r2SCAN+SOC gives ordered CdSiAs1.5P0.5 (space group C2) an undoped Seebeck coefficient at 900 K of -294 uV/K.

r2SCAN+SOC predicts that C5H5N2NaO4 (space group P-1) has an undoped Seebeck coefficient along the best-conducting direction at 900 K of 40 uV/K, an undoped Seebeck coefficient along the second-best conducting direction at 900 K of 1096 uV/K and a zero-doping Seebeck coefficient at 900 K in the third most conductive principal direction of 692 uV/K.

r2SCAN+SOC predicts that Cl1 F1 Yb1 (space group P4/nmm) (remark: The undoped crystal's own electrons and holes change the coefficient by 10 μV/K or more up to 10¹⁹ per cm³ at 300 K, up to 10²¹ at 600 K and up to 10²¹ at 900 K, and the second set's often at heavier doping and lower temperature too. Those values, of which some even have their sign reversed, hang on the gap, and on giving electrons and holes the same relaxation time. r2SCAN usually makes a gap too narrow. HSE06 gives these bands a gap of 2.61 eV; The holes are so heavy that they may hop rather than move in bands, which the calculation assumes) has an undoped Seebeck coefficient at 600 K of -329 uV/K and an undoped Seebeck coefficient at 900 K of -226 uV/K.

HSE06+SOC predicts that B1 CaTe has an undoped Seebeck coefficient at 900 K of -245 uV/K.